Computed values

Within r2SCAN+U+rVV10, Cs2InVBr6 [Fm-3m] is found to have a distance to the convex hull of 106 meV atom⁻¹ and a crystal density of 4.35 g/cm3. Within r2SCAN+rVV10, ZnTl₂RbBr₅ [I4/mcm, No. 140] is found to have an electron band mass of 0.75 m₀. Within GGA-PBEsol, Mg₂NaRbP₂ [P4mm, No. 99] is found to have a formation enthalpy of -0.60 eV per atom. RhGaAl [I4mm] was studied in r2SCAN meta-GGA, where its average net Bader charge per Rh atom equals -1.76 e, its average net Bader charge per Ga atom equals -0.08 e and its average net Bader charge per Al atom equals 1.83 e. Pb₇Nb₁₀ [P3̄1m, No. 162] was studied in r2SCAN meta-GGA, where its N(E) within ~0.4 eV of EF equals 0.602 states/eV per atom, its G_VRH equals 43.02 GPa, its polycrystalline Young's modulus (Hill) equals 114.3 GPa, its c11 equals 181.3 GPa, its c12 equals 102.0 GPa and its c13 equals 79.83 GPa. Within r2SCAN+rVV10 shifted to the HSE06 gap, SnNa₆Cl₈ [Fm3̄m, No. 225] is found to have an E_onset (direct absorption, α = 10/μm) of 4.55 eV, an α_direct at λ = 589 nm of 0.00 per μm and an ideal PCE at 0.5 μm absorber thickness (direct transitions only) of 0.0 %. Ca3YZn4 [P4/mmm] was studied in r2SCAN meta-GGA, where its elastic tensor component C11 equals 67.4 GPa, its elastic tensor component C12 equals 31.2 GPa, its elastic tensor component C13 equals 27.7 GPa, its elastic tensor component C33 equals 70.7 GPa, its elastic tensor component C44 equals 36.2 GPa and its elastic tensor component C66 equals 38.5 GPa. Within rVV10, Ni₂Ca₃O₅ [Immm, No. 71] is found to have a N(E) within ~0.2 eV of EF of 0.389 states/eV per atom, a spin polarization near EF of -45.39 % and a largest on-site spin moment of 0.234 μ_B. Within HSE06 hybrid DFT, HfPdAu [I4mm] is found to have a formation enthalpy of -0.88 eV per atom. Within r2SCAN meta-GGA, MnAg₄Ge₂S₇ [Cc, No. 9] (300 K) is found to have a lattice thermal conductivity κL of 0.36 W/m·K, a lattice thermal conductivity κ_pure of isotopically pure material of 0.36 W/m·K, a polycrystalline lattice thermal conductivity (100 nm grain size) of 0.32 W/m·K, a lattice thermal diffusivity of 0.21 mm²/s, a volumetric heat capacity at constant volume of 1.72 MJ/(m³ K) and a heat-capacity-weighted anharmonic linewidth-to-frequency ratio in percent of 7.8. LaYAsS [R3m] was studied in r2SCAN+rVV10, where its bandwidth of hyperbolic dispersion equals 0.00 eV and its mean imaginary part of the interband dielectric function from 800 to 2500 nm equals 1.5. copper magnesium tin selenide (Cu₂MgSnSe₄) [I4̄, No. 82] was studied in r2SCAN + spin-orbit coupling (remark: The undoped crystal's own electrons and holes change the coefficient by 10 μV/K or more up to 10¹⁸ per cm³ at 300 K, up to 10¹⁹ at 600 K and up to 10²⁰ at 900 K, and the second set's often at heavier doping and lower temperature too. Those values, of which some even have their sign reversed, hang on the gap, and on giving electrons and holes the same relaxation time. r2SCAN usually makes a gap too narrow. HSE06 gives these bands a gap of 0.93 eV), where its intrinsic σ/τ along the a axis at 300 K equals 0.015 ×10¹⁸ per Ω m s, its intrinsic σ/τ along the a axis at 600 K equals 0.38 ×10¹⁸ per Ω m s, its intrinsic σ/τ along the a axis at 900 K equals 1.4 ×10¹⁸ per Ω m s, its intrinsic σ/τ along c at 300 K equals 0.014 ×10¹⁸ per Ω m s, its intrinsic σ/τ along c at 600 K equals 0.36 ×10¹⁸ per Ω m s and its intrinsic σ/τ along c at 900 K equals 1.2 ×10¹⁸ per Ω m s.